DFT results

BaPdI<sub>4</sub>O<sub>12</sub> in P1
functional: r2SCAN shifted to the HSE06 gap
photon energy hν at the 1 per micron onset of direct absorption: 3.95 eV
calculated excess of the optical onset over the energy gap: 0.09 eV
photon energy hν at the 10 per micron onset of direct absorption: 4.94 eV
direct-transition absorption coefficient α(589 nm): 0.00 per μm
limiting efficiency of a 0.5-micrometre-thick solar cell based on the direct absorption spectrum: 0.0 %

In3O4I in P4/mmm
functional: LDA
formation energy from the elements: -1.47 eV/atom

In<sub>5</sub>LiS<sub>4</sub>Se<sub>4</sub> in P-42m, +2% [110] uniaxial strain, lateral dimensions fixed
functional: r2SCAN
calculated direct gap E<sub>g</sub>,dir: 1.519 eV

TiTe in I41md
functional: r2SCAN
mean Bader atomic volume of titanium: 12.7 Å3
mean Bader atomic volume of tellurium: 29.7 Å3

Fe<sub>2</sub>EuBaO<sub>5</sub> in P4/mmm
functional: r2SCAN+U
volume: 13.2 Å^3/atom

CrRbS<sub>2</sub> in R-3m
functional: r2SCAN
net magnetic moment μ: 0.75 Bohr magnetons per atom

PtY<sub>6</sub>Se<sub>3</sub>S<sub>2</sub> in C2/m
functional: r2SCAN
⟨q<sub>Bader</sub>⟩(Y): 1.76 e
⟨q<sub>Bader</sub>⟩(Pt): -2.48 e
⟨q<sub>Bader</sub>⟩(Se): -1.55 e
⟨q<sub>Bader</sub>⟩(S): -1.71 e

PbCoS2 in P4/nmm, spins ferromagnetic
functional: AM05
remark: doubtful
highest spin magnetic moment among all atomic sites: 0.009 Bohr magnetons